- hexagonal Cu3Ga2CrO6 (space group P6_3/mcm): r²SCAN+U wavenumber of the most intense infrared absorption band 448 cm⁻¹, maximum IR mode intensity 2601 km/mol per formula unit, summed intensity of all IR-active modes per unit volume 47.45 km/mol per Å³, strongest IR peak intensity normalized to the sum of all IR intensities 42 %, maximum zone-center phonon frequency without the nonanalytic correction 757 cm⁻¹